First-principles data

Q: What does r²SCAN with independent particles and HSE06's gap give for Si13F42 (space group Pm)?
A: The Abbe coefficient is 8.8, the spread in the absorption edge across light polarizations is 4.52 eV, the electronic contribution to the relative permittivity at the independent-particle level is 1.79, the maximum theoretical power conversion efficiency (PCE) of a solar absorber layer 500 nm thick is 3.2 % and the absorption coefficient at 589 nm is 0.00 per μm.